{"formula": "BiCaO₆Sb", "sg": "P312", "xc": "MACE-MPA-0 (machine-learned potential)", "conventional cell volume (Z = 1) [Å³]": 131.5, "volume per atom [Å³]": 14.61}
{"formula": "orthorhombic zinc monoantimonide", "sg": "Pbca", "xc": "LDA", "cell volume V [Å³]": 372.5, "number of formula units Z": 8}
{"formula": "Hf₂O₆Zr", "sg": "P3̄m1", "xc": "PBE", "cell volume V (Z = 1) [Å³]": 98.77}
{"formula": "Co₅CuZr₆", "sg": "Immm", "xc": "r²SCAN", "volume of the unit cell [Å³]": 400.3, "number of atoms in the cell": 24}
{"formula": "AsGaIn₂Sb₂", "sg": "Imm2", "xc": "PBE", "volume of the unit cell [Å³]": 383.0, "number of atoms in the cell": 12, "volume per atom [Å³]": 31.91}
{"formula": "Cd₄Hg₂SSeTe₄", "sg": "C222", "xc": "PBEsol", "unit-cell volume (24 atoms) [Å³]": 758.6}
{"formula": "BiFO₄S", "sg": "C222₁", "xc": "HSE06", "cell volume V [Å³]": 429.0, "number of formula units Z": 4}
{"formula": "GeSi", "sg": "P3m1", "xc": "AM05", "unit cell volume [Å³]": 129.2, "number of formula units Z": 3}
{"formula": "GaS₃Sc", "sg": "P3m1", "xc": "LDA", "unit cell volume [Å³]": 100.7, "number of atoms in the cell": 5}
{"formula": "Al₂Ga₂N₃P", "sg": "R3m", "xc": "PET-MAD-S 1.6 (machine-learned potential)", "unit cell volume (hexagonal axes) [Å³]": 305.6, "number of atoms in the cell": 24, "volume per atom [Å³]": 12.73}
{"formula": "AuPdTi₄", "sg": "Cmmm", "xc": "OFR2", "unit cell volume [Å³]": 194.5, "number of formula units Z": 2}
{"formula": "ordered Si₀.₃₇₅Ge₀.₆₂₅", "sg": "P4̄3m", "xc": "PBEsol", "unit-cell volume (8 atoms) [Å³]": 174.5}
{"formula": "CaCdS₃Zn", "sg": "P3m1", "xc": "PBE", "volume of the unit cell (6 atoms) [Å³]": 154.0}
{"formula": "Ti2MnPt2CuIn2", "sg": "P-4m2", "xc": "r²SCAN", "remark": "doubtful", "conventional cell volume [Å³]": 129.3, "number of formula units Z": 1}
{"formula": "O₆Ti₂W", "sg": "C2", "xc": "PET-OMat-S (machine-learned potential)", "unit cell volume (Z = 2) [Å³]": 391.2}
{"formula": "spinel MgS₄Y₂", "xc": "r²SCAN", "conventional cell volume (56 atoms) [Å³]": 1383}
{"formula": "CdScPdNi", "sg": "P42/mmc", "xc": "PET-OMat-S (machine-learned potential)", "unit cell volume (Z = 2) [Å³]": 133.0}
{"formula": "tin antimonide", "sg": "Pmna", "xc": "SevenNet-l3i5 (machine-learned potential)", "unit cell volume (8 atoms) [Å³]": 231.6}
{"formula": "L10 AuCu", "sg": "P4/mmm", "xc": "EAM (force field)", "remark": "doubtful: it relaxed to a cell whose proportions differ from the given one's by over 8%", "cell volume V [Å³]": 28.22, "number of formula units Z": 1, "volume per atom [Å³]": 14.11}
{"formula": "CrGaIr", "sg": "P3m1", "xc": "r²SCAN", "unit cell volume [Å³]": 84.40, "number of atoms in the cell": 6}
{"formula": "Mn₄P₃Zr₂", "sg": "Amm2", "xc": "r²SCAN", "volume of the conventional unit cell [Å³]": 268.0, "number of atoms in the cell": 18, "volume per atom [Å³]": 14.89}
{"formula": "La12Cr5C15", "sg": "P-62m", "xc": "r²SCAN", "conventional cell volume (Z = 1) [Å³]": 570.2}
{"formula": "Pb3HfNb2O9", "sg": "Cmmm", "xc": "BLYP", "cell volume [Å³]": 432.9, "number of formula units Z": 2}
{"formula": "CuGa₂LaRu", "sg": "P4/nmm", "xc": "r²SCAN", "cell volume V (Z = 2) [Å³]": 186.9, "volume per atom [Å³]": 18.69}